Simulation summary

Ba4Mg in I4/mmm by r²SCAN → ε_1 at 633 nm -4.0, optical dielectric constant (imaginary part, 633 nm) 9.1
CdZn2TeSe2 in Cc, (010) face by r²SCAN+rVV10 → E_surf 0.44 J/m²
ZrFeAl in Amm2 by r²SCAN → ΔE_f -0.40 eV/atom
Ni6IrPt in P4/mmm by r²SCAN → ⟨V_Bader⟩(Ni) 10.2 Å³, ⟨V_Bader⟩(Ir) 16.2 Å³, ⟨V_Bader⟩(Pt) 16.7 Å³
Fe3Co4Al in P4/mbm, double counting: fixed, kelvin: 600 by PBEsol+DMFT at 600 K with a fixed double counting → magnetic-ion character at the poorer band edge in DMFT, set to 0 if gapless or if a wide band determines the gap 0.00 %
TiZrInGa in P4mm by PBEsol (remark: without LO-TO splitting) → top zone-centre optical mode 251 cm^-1
trigonal SiO2(01-11)/orthorhombic inverse perovskite Sr3SiO(010) interface by r²SCAN+rVV10 → shortest nearest-neighbor distance across the interface 1.61 Å
wurtzite cadmium monosulfide in P63mc by r²SCAN → hole Fröhlich coupling constant 1.3, dimensionless Fröhlich coupling strength for conduction electrons 0.55
ZrTiNb2N4 in P3m1, (11-20) face, 7.5-Å-thick slab by HSE06 → WF 3.74 eV
Sr3Ge2B6O16 in P-1, B antisite on the Ge site (BGe) by r²SCAN with HSE06 band edges (remark: further charges may be stable) → unpaired-spin count for q = 0 1, unpaired-spin count for q = -1 0.00
HfTi4S10 in C2/m, ε_biax = -1.6% in the (001) plane by rVV10 → wavenumber of the lowest-lying optical phonon at the Brillouin zone centre (negative if imaginary) -73.31 cm^-1
Cu3Pd4O12 in Im-3 by r²SCAN → ħω_p 2.20 eV, √⟨v_F²⟩ 2.17 ×10⁵ m/s, ρ_0λ product 25.6 ×10⁻¹⁶ Ω m²
SnV3O9 in Cc, recoil-free γ-ray resonance absorption by tin-119 by r²SCAN → Sn Mössbauer shift δ (w.r.t. CaSnO3 or SnO2) -0.02 mm/s, quadrupole splitting ΔE_Q of Sn -0.19 mm/s, principal component of the electric field gradient at the tin site 2.13 ×10²¹ V/m², asymmetry parameter of the electric field gradient at Sn 0.66
gadolinium disilicate in P41212 by r²SCAN → √⟨u_c²⟩ of Gd at 298 K 0.067 Å, rms displacement of Gd perpendicular to c at 298 K 0.065 Å, √⟨u_c²⟩ of Si at 298 K 0.066 Å, rms displacement of Si perpendicular to c at 298 K 0.062 Å, √⟨u_c²⟩ of O at 298 K 0.086 Å, rms displacement of O perpendicular to c at 298 K 0.084 Å
IrBiSb in P21/c by r²SCAN → optical absorption per unit volume of a small spherical particle in water between 400 and 700 nm 8.6 μm²/μm³, optical absorption per unit volume of a small spherical particle in water between 700 and 1350 nm 3.4 μm²/μm³
cubic titanium trialuminide by HSE06 → D(E) averaged from about 0.4 eV below to about 0.4 eV above E_F 0.424 states/eV per atom